DFT results

compound  space group  method  result
Mn1 Nb1 O6 Zn2  No. 1  r2SCAN+U  dE_g/dP -27.2 meV/GPa; theoretical band gap volume deformation potential 4.33 eV; theoretical dE_g^dir/d ln V 4.41 eV; volume scaling exponent of the magnetic moment 0.29; bulk modulus (K) 159 GPa
Al2 C1 Cu1 Ti3  No. 227  r²SCAN  interband imaginary permittivity ε″ at 0.5 eV 61; interband imaginary permittivity ε″ at 0.75 eV 42; interband imaginary permittivity ε″ at 1 eV 32; interband imaginary permittivity ε″ at 1.25 eV 28; interband imaginary permittivity ε″ at 1.5 eV 28; interband imaginary permittivity ε″ at 2 eV 21